Calculated properties

[r2SCAN+rVV10] As24S76 glass (at.%) (remark: a learned potential made the glass): vibrational entropy (300 K) = 4.02 k_B per atom, zero-point energy per atom = 39.9 meV/atom
[r2SCAN+rVV10] Sn6Te5S [C2/m]: energy above the hull (EAH) = 37 meV/atom, cohesive energy of the solid = 3.32 eV/atom, density of states at the Fermi level = 0.006 per eV per atom, bare Sommerfeld coefficient = 0.16 mJ/(mol K²), mass per unit volume = 6.30 g/cm³, DFT+SOC formation energy = -0.274 eV/atom
[PBEsol+DMFT] Ti3Zr3Ge2As [P-62m, hexagonal]: electronic specific heat coefficient = 8.676 mJ/(mol K²)
[DFT (r2SCAN)] Ga2Cu4La3 [C2/m, monoclinic]: energy above the hull (EAH) = 45 meV/atom, cohesive energy of the solid = 4.03 eV/atom, density of states at the Fermi level = 0.75 per eV per atom, bare Sommerfeld coefficient = 15.93 mJ/(mol K²), mass per unit volume = 7.16 g/cm³
[DFT (r2SCAN)] Au2Ge2Bi [I4/mmm]: energy above the hull (EAH) = 172 meV/atom, cohesive energy of the solid = 3.21 eV/atom, density of states at the Fermi level = 0.34 per eV per atom, bare Sommerfeld coefficient = 4.05 mJ/(mol K²), mass per unit volume = 11.67 g/cm³, DFT+SOC formation energy = 0.167 eV/atom
[DFT (r2SCAN)] LaZn2Sn2 [I4/mmm]: energy above the hull (EAH) = 102 meV/atom, cohesive energy of the solid = 3.07 eV/atom, density of states at the Fermi level = 0.45 per eV per atom, bare Sommerfeld coefficient = 5.35 mJ/(mol K²), mass per unit volume = 7.05 g/cm³, DFT+SOC formation energy = -0.390 eV/atom
[PBEsol+DMFT] Ru5CrV6 [Immm, orthorhombic]: electronic specific heat coefficient = 40.56 mJ/(mol K²)
[DFT (r2SCAN)] SrYAu2Zn2 [P-3m1]: energy above the hull (EAH) = 0.0 meV/atom, cohesive energy of the solid = 3.30 eV/atom, density of states at the Fermi level = 0.55 per eV per atom, bare Sommerfeld coefficient = 7.80 mJ/(mol K²), mass per unit volume = 8.48 g/cm³, DFT+SOC formation energy = -0.707 eV/atom
[DFT (r2SCAN)] Sc4AsSe3 [I4/mmm, tetragonal]: energy above the hull (EAH) = 11 meV/atom, cohesive energy of the solid = 5.11 eV/atom, density of states at the Fermi level = 0.45 per eV per atom, bare Sommerfeld coefficient = 8.56 mJ/(mol K²), mass per unit volume = 5.00 g/cm³
[DFT (r2SCAN)] Ga2AuLa [Cmcm, orthorhombic]: energy above the hull (EAH) = 59 meV/atom, cohesive energy of the solid = 4.00 eV/atom, density of states at the Fermi level = 0.26 per eV per atom, bare Sommerfeld coefficient = 2.40 mJ/(mol K²), mass per unit volume = 9.42 g/cm³, DFT+SOC formation energy = -0.752 eV/atom
[r2SCAN+rVV10] Au3F8 [P21/c]: molar heat capacity at constant volume at 50 K = 70 J/(mol K), molar heat capacity at constant volume at 100 K = 130 J/(mol K), molar heat capacity at constant volume at 200 K = 198 J/(mol K), molar heat capacity at constant volume at 298 K = 231 J/(mol K), molar heat capacity at constant volume at 600 K = 262 J/(mol K), molar heat capacity at constant volume at 1000 K = 270 J/(mol K)
[DFT (r2SCAN)] Sn3Ga2Y3 [Cmcm, orthorhombic]: energy above the hull (EAH) = 43 meV/atom, cohesive energy of the solid = 4.18 eV/atom, density of states at the Fermi level = 0.29 per eV per atom, bare Sommerfeld coefficient = 5.52 mJ/(mol K²), mass per unit volume = 6.57 g/cm³, DFT+SOC formation energy = -0.701 eV/atom
[DFT (r2SCAN)] ScRuCuZn [Pmmm]: energy above the hull (EAH) = 36 meV/atom, cohesive energy of the solid = 4.25 eV/atom, density of states at the Fermi level = 0.20 per eV per atom, bare Sommerfeld coefficient = 1.92 mJ/(mol K²), mass per unit volume = 7.90 g/cm³
[DFT (r2SCAN)] Ru3IrGa4 [Pmmm]: energy above the hull (EAH) = 12 meV/atom, cohesive energy of the solid = 5.05 eV/atom, density of states at the Fermi level = 0.69 per eV per atom, bare Sommerfeld coefficient = 12.96 mJ/(mol K²), mass per unit volume = 11.87 g/cm³, DFT+SOC formation energy = -0.376 eV/atom
[DFT (r2SCAN)] TiNbPd14 [P4/mmm]: energy above the hull (EAH) = 35 meV/atom, cohesive energy of the solid = 4.61 eV/atom, density of states at the Fermi level = 0.90 per eV per atom, bare Sommerfeld coefficient = 34.1 mJ/(mol K²), mass per unit volume = 11.28 g/cm³
[PBEsol+DMFT] AlCo3Sc2 [P63/mmc, hexagonal]: electronic specific heat coefficient = 17.274 mJ/(mol K²)
[DFT (r2SCAN)] Ag2PtIrLa4 [P2/m, monoclinic]: energy above the hull (EAH) = 63 meV/atom, cohesive energy of the solid = 4.92 eV/atom, density of states at the Fermi level = 0.71 per eV per atom, bare Sommerfeld coefficient = 13.36 mJ/(mol K²), mass per unit volume = 8.25 g/cm³, DFT+SOC formation energy = -0.617 eV/atom
[a learned potential, harmonic, on a structure that the potential relaxed and DFT didn't] In2YBa3O4 [P-421m, tetragonal]: upper-to-lower edge frequency ratio of the lowest phonon band gap (machine-learning potential, 1 if no gap) = 1.08, zero-point vibrational energy (ZPVE) from a machine-learning interatomic potential = 35.8 meV/atom, vibrational entropy at 298 K by a learned potential = 351 J/(mol K)
[DFT (r2SCAN)] RhNi8Se8 [Fm-3m, cubic]: energy above the hull (EAH) = 8 meV/atom, cohesive energy of the solid = 4.04 eV/atom, density of states at the Fermi level = 0.82 per eV per atom, bare Sommerfeld coefficient = 32.8 mJ/(mol K²), mass per unit volume = 6.91 g/cm³
[DFT (r2SCAN)] Al9Fe3La [C2/m, monoclinic]: energy above the hull (EAH) = 18 meV/atom, cohesive energy of the solid = 4.18 eV/atom, density of states at the Fermi level = 0.35 per eV per atom, bare Sommerfeld coefficient = 10.8 mJ/(mol K²), mass per unit volume = 4.49 g/cm³
[DFT (r2SCAN)] GaCrNb [Amm2, orthorhombic]: energy above the hull (EAH) = 127 meV/atom, cohesive energy of the solid = 4.41 eV/atom, density of states at the Fermi level = 0.65 per eV per atom, bare Sommerfeld coefficient = 4.59 mJ/(mol K²), mass per unit volume = 7.88 g/cm³
[DFT (r2SCAN)] AuRhZr6 [Pm-3, cubic]: energy above the hull (EAH) = 66 meV/atom, cohesive energy of the solid = 5.72 eV/atom, density of states at the Fermi level = 1.26 per eV per atom, bare Sommerfeld coefficient = 23.84 mJ/(mol K²), mass per unit volume = 8.61 g/cm³, DFT+SOC formation energy = -0.360 eV/atom
[PBEsol+DMFT] PtPdRb2O4 [Amm2, orthorhombic]: electronic specific heat coefficient = 30.624 mJ/(mol K²)
[DFT (r2SCAN)] In3CuCa4 [P4/mmm, tetragonal]: energy above the hull (EAH) = 62 meV/atom, cohesive energy of the solid = 2.85 eV/atom, density of states at the Fermi level = 0.51 per eV per atom, bare Sommerfeld coefficient = 9.68 mJ/(mol K²), mass per unit volume = 4.41 g/cm³
[DFT (r2SCAN)] Ta2MnPt9 [P4/mmm]: energy above the hull (EAH) = 26 meV/atom, cohesive energy of the solid = 6.55 eV/atom, density of states at the Fermi level = 0.09 per eV per atom, bare Sommerfeld coefficient = 2.4 mJ/(mol K²), mass per unit volume = 19.41 g/cm³, DFT+SOC formation energy = -0.674 eV/atom
[DFT (r2SCAN)] Ni12BaB6 [R-3m, rhombohedral]: energy above the hull (EAH) = 0.0 meV/atom, cohesive energy of the solid = 5.32 eV/atom, density of states at the Fermi level = 0.47 per eV per atom, bare Sommerfeld coefficient = 21.1 mJ/(mol K²), mass per unit volume = 7.62 g/cm³
[r2SCAN+rVV10] K3Rb2O3 [Cm, monoclinic]: energy above the hull (EAH) = 131 meV/atom, cohesive energy of the solid = 2.68 eV/atom, density of states at the Fermi level = 0.71 per eV per atom, bare Sommerfeld coefficient = 13.36 mJ/(mol K²), mass per unit volume = 2.46 g/cm³
[DFT (r2SCAN)] Au9Cu2Pd [P4/mmm, tetragonal]: energy above the hull (EAH) = 12 meV/atom, cohesive energy of the solid = 3.60 eV/atom, density of states at the Fermi level = 0.25 per eV per atom, bare Sommerfeld coefficient = 7.1 mJ/(mol K²), mass per unit volume = 16.96 g/cm³, DFT+SOC formation energy = -0.054 eV/atom
[r2SCAN, harmonic] ordered Ge0.125Si0.875 [P-43m, cubic]: ratio of the frequencies just above and just below the lowest phonon gap in r2SCAN (1 for a gapless spectrum) = 1, zero-point vibrational energy (ZPVE) from the r2SCAN meta-GGA = 59.2 meV/atom, entropy of lattice vibrations at 298 K at the r2SCAN level = 20.2 J/(mol K)
[DFT (r2SCAN)] Sn5In [Cmmm, orthorhombic]: energy above the hull (EAH) = 199 meV/atom, cohesive energy of the solid = 2.92 eV/atom, density of states at the Fermi level = 0.54 per eV per atom, bare Sommerfeld coefficient = 7.62 mJ/(mol K²), mass per unit volume = 7.24 g/cm³, DFT+SOC formation energy = 0.204 eV/atom
[DFT (r2SCAN)] non-crystalline Ti70Zr22Cu8 (at.%) (remark: a learned potential made the glass): vibrational entropy (300 K) = 4.03 k_B per atom, zero-point energy per atom = 31.6 meV/atom
[DFT (r2SCAN)] Co3MnTe4 [P-43m]: 50 K vibrational entropy = 51.2 J/(mol K), 100 K vibrational entropy = 128.8 J/(mol K), 200 K vibrational entropy = 243.2 J/(mol K), 298 K vibrational entropy = 318.4 J/(mol K), 600 K vibrational entropy = 454.4 J/(mol K), 1000 K vibrational entropy = 556.0 J/(mol K)